First-principles data

r2SCAN+rVV10 run on SbAs3Se6 (P21) finished: volume of the unit cell (20 atoms) = 537.2 Å³
GGA-PBEsol run on Ba₃ZrTi₂O₉ (No. 25) finished: volume of the unit cell (Z = 1) = 202.1 Å³